We ran r²SCAN+U on hexagonal Ba₃Mn₂ScO₉ [P6₃/mmc] and found that its total magnetic moment per atom is 0.5 μB/atom.
When MgFePdPt [F-43m] is calculated with r2SCAN meta-GGA, the total magnetic moment per atom is 0.9 μB/atom.